Calculated properties

With r2SCAN+SOC, we obtain for MoNbTiSi6 (P2, monoclinic) a cell volume V (9 atoms) of 125.4 Å³. With r2SCAN+rVV10, we obtain for CrTeI (I41md, tetragonal) a volume of the conventional unit cell (Z = 8) of 704.4 Å³. With r²SCAN, we obtain for Mg3Zr2Cl2F12 (C2/m) a cell volume (Z = 2) of 650.2 Å³. With GGA-PBE, we obtain for AgCoRu2 (Pmmm, orthorhombic) a conventional cell volume (4 atoms) of 56.62 Å³. Calculations on HfNbCN (I-4m2, tetragonal) with MACE-MPA-0 (machine-learned potential) yield a volume of the conventional unit cell of 185.2 Å³ and a number of atoms in the cell of 16. With GGA-PBEsol, we obtain for Ni5CuAl6 (Cmmm) a unit cell volume (24 atoms) of 285.7 Å³. With GGA-PBE, we obtain for InPt2Lu2 (P4/mbm, tetragonal) a volume of the conventional unit cell (Z = 2) of 213.7 Å³ and a volume per atom of 21.37 Å³. With PET-OMat-S (machine-learned potential), we obtain for Ni2NbTi3 (P4/mmm, tetragonal) a unit cell volume of 89.47 Å³ and a number of formula units Z of 1. Calculations on Pb2SeTe (R-3m, rhombohedral) with HSEsol yield a volume of the conventional unit cell (hexagonal axes) of 737.6 Å³ and a number of formula units Z of 6. With r2SCAN+rVV10, we obtain for ThNI (P4/nmm) a conventional cell volume (6 atoms) of 156.4 Å³. With PET-OMat-S (machine-learned potential), we obtain for La2CH2 (I-4m2, tetragonal) a conventional cell volume of 262.3 Å³, a number of formula units Z of 2 and a volume per atom of 26.23 Å³. Calculations on MoV2O5 (P2/c, monoclinic) with r2SCAN+U yield a cell volume V (Z = 4) of 349.8 Å³. With SCAN, we obtain for AlB2-type NbB2 a volume of the unit cell (3 atoms) of 27.93 Å³. With SevenNet-l3i5 (machine-learned potential), we obtain for RuLaNa2O6 (I4/mmm, tetragonal) a volume of the unit cell of 307.4 Å³ and a number of atoms in the cell of 20. Calculations on VLiF3 (Fddd, orthorhombic) with r2SCAN+rVV10 yield a unit cell volume of 883.2 Å³, a number of atoms in the cell of 80 and a volume per atom of 11.04 Å³. With MS2, we obtain for Hf2NTe (Pmm2, orthorhombic) a unit cell volume (4 atoms) of 69.03 Å³ and a volume per atom of 17.26 Å³. With r2SCAN+rVV10, we obtain for Ga2InP3 (I-4m2, tetragonal) a unit cell volume of 261.4 Å³ and a number of formula units Z of 2. With GGA-PBE, we obtain for Ag2Al2Se3Te (C2) a cell volume V of 427.9 Å³ and a number of formula units Z of 2. With r2SCAN+U, we obtain for RuFeSr2O6 (Fm-3m, cubic) a volume of the unit cell of 484.4 Å³ and a number of formula units Z of 4. Calculations on HfScAs2 (I41/amd, tetragonal) with r²SCAN yield a unit-cell volume of 319.4 Å³ and a number of formula units Z of 4. With HSEsol+SOC, we obtain for AgAu3La4 (Pmm2, orthorhombic) a unit-cell volume (Z = 1) of 216.6 Å³ and a volume per atom of 27.08 Å³. With HSE, we obtain for ordered In0.25Ga0.75P (P3m1, trigonal) a conventional cell volume of 173.5 Å³, a number of atoms in the cell of 8 and a volume per atom of 21.68 Å³. With r²SCAN, we obtain for Cu3RbSSe (P3m1, trigonal) a cell volume of 156.4 Å³ and a number of atoms in the cell of 6. With r²SCAN, we obtain for diamond cubic Si a unit cell volume of 161.0 Å³ and a number of atoms in the cell of 8. With SevenNet-l3i5 (machine-learned potential), we obtain for Ga4SiC4 (P63mc, hexagonal) a cell volume V of 217.2 Å³ and a number of formula units Z of 2. Calculations on CaO3 (Aea2, orthorhombic) with vdW-DF3-opt2 yield a unit cell volume of 192.8 Å³, a number of atoms in the cell of 16 and a volume per atom of 12.05 Å³. With GGA-PBEsol, we obtain for V2ZrScP2 (I4mm, tetragonal) a volume of the conventional unit cell of 179.2 Å³ and a number of atoms in the cell of 12. With r2SCAN+rVV10, we obtain for CaLa2Te4 (I-42d) a unit cell volume (28 atoms) of 896.8 Å³. With r²SCAN, we obtain for Ni4ScThLa2 (Pmm2, orthorhombic) a volume of the unit cell of 168.0 Å³, a number of formula units Z of 1 and a volume per atom of 21.00 Å³. With HISS, we obtain for Ti2NiS4 (C2/m, monoclinic) a volume of the conventional unit cell of 222.4 Å³, a number of formula units Z of 2 and a volume per atom of 15.88 Å³. With GGA-PBEsol, we obtain for Ga4YBN6 (P3m1, trigonal) a volume of the unit cell (Z = 1) of 137.1 Å³. With PET-OMat-S (machine-learned potential), we obtain for Cu3Sn (P63/mmc) a cell volume V of 116.0 Å³, a number of atoms in the cell of 8 and a volume per atom of 14.50 Å³.